OsCu2RbCl8 (P-1) by r²SCAN => mean spins with what they induce (Cu) 0.43 μB, mean spins with what they induce (Os) 2.11 μB
W2Cr3Fe (R-3m) by r²SCAN => mean spins with what they induce (Fe) 3.21 μB
Sn2RuSc6 (P-62m) by r²SCAN => mean spins with what they induce (Ru) 0.08 μB
MnFeF5·2H2O (Imma) by r2SCAN+U => mean spins with what they induce (Mn) 5 μB, mean spins with what they induce (Fe) 5 μB